Simulation summary

Formula & Symmetry & Functional & Result & experiment \\
\hline
AuAsS & Pca2$_1$, #29 & HSE & electronic permittivity 13.0; refractive index 3.61; birefringence 1.304; reflectance below the gap 0.320; electronic polarisability 12.5 Å³ per formula unit & - \\
LaBiSe$_3$ & P2$_1$/m, #11 & HSE & electronic permittivity 10.6; refractive index 3.26; birefringence 0.246; reflectance below the gap 0.281; electronic polarisability 26.6 Å³ per formula unit & - \\
Ca3MgFe2(CO3)6 & P-1 & HSE & electronic permittivity 2.76; refractive index 1.66; birefringence 0.192; reflectance below the gap 0.062; electronic polarisability 28.7 Å³ per formula unit & - \\
Mg$_2$B$_{24}$C & P-4n2, #118 & r²SCAN & electronic permittivity 7.81; ionic permittivity 2.37; refractive index 2.80; birefringence 0.036; reflectance below the gap 0.224; electronic polarisability 33.7 Å³ per formula unit & - \\
EuZnSbF & P4/nmm & HSE & electronic permittivity 8.52; refractive index 2.92; birefringence 0.737; reflectance below the gap 0.240; electronic polarisability 14.5 Å³ per formula unit & - \\
MgNb$_2$S$_4$ & Pnnm, #58 & r²SCAN & electronic permittivity 11.9; ionic permittivity 2.01; refractive index 3.44; birefringence 1.257; reflectance below the gap 0.302; electronic polarisability 23.7 Å³ per formula unit & - \\
Sr2Pt3O8 & C2/m & HSE & electronic permittivity 4.66; refractive index 2.16; birefringence 0.469; reflectance below the gap 0.135; electronic polarisability 24.1 Å³ per formula unit & - \\
GdCuOSe & P4/nmm, #129 & r2SCAN and HSE06 & electronic permittivity 6.59; ionic permittivity 12.0; refractive index 2.57; birefringence 0.172; reflectance below the gap 0.193; electronic polarisability 10.4 Å³ per formula unit & - \\
Cs$_2$PoBr$_6$ & Fm-3m, #225 & r2SCAN and r2SCAN+rVV10 & electronic permittivity 3.78; ionic permittivity 3.08; refractive index 1.94; birefringence 0.000; reflectance below the gap 0.103; electronic polarisability 37.7 Å³ per formula unit & - \\
Ca3P2S8 & P-3m1 & HSE & electronic permittivity 4.90; refractive index 2.21; birefringence 0.019; reflectance below the gap 0.143; electronic polarisability 39.2 Å³ per formula unit & - \\
Na2S·5H2O & Cmcm & r2SCAN and r2SCAN+rVV10 & electronic permittivity 2.59; ionic permittivity 2.98; refractive index 1.61; birefringence 0.111; reflectance below the gap 0.055; electronic polarisability 13.9 Å³ per formula unit & - \\
iron(III) fluoride & Pm-3m, #221 & HSE & electronic permittivity 2.45; refractive index 1.57; birefringence 0.000; reflectance below the gap 0.049; electronic polarisability 4.46 Å³ per formula unit & FeF3 (rhombohedral, R-3c): refractive index = 1.54 (single crystal, at 525 nm) \\